* rhombohedral NaLiTa₂O₆ in R3, #146: LDA unit cell volume (hexagonal axes) 343.9 Å³, number of formula units Z 3, volume per atom 11.46 Å³
* orthorhombic Al₂ZnN in Cmcm, #63: r2SCAN unit cell volume 190.1 Å³, number of formula units Z 4
* monoclinic Cd₅Be₃S₇Te in Cm, #8: MACE-MPA-0 (machine-learned potential) unit cell volume (Z = 2) 708.4 Å³
* tetragonal NiCo₃Al₂ in P4/mmm, #123: PET-OMat-S (machine-learned potential) unit cell volume 68.48 Å³, number of formula units Z 1
* tetragonal TaPt₂Ni in I4̄m2, #119: HISS+SOC unit cell volume (8 atoms) 114.0 Å³
* rhombohedral Th₃AsN₃ in R3̄, #148: r2SCAN+rVV10 unit cell volume (hexagonal axes) 905.5 Å³, number of formula units Z 6
* cubic Mo₃Te in Fm3̄m, #225: PW91 unit cell volume (16 atoms) 271.6 Å³
* AlGaPSb in Pm: PET-OMat-S (machine-learned potential) unit cell volume 202.5 Å³, number of formula units Z 2, volume per atom 25.31 Å³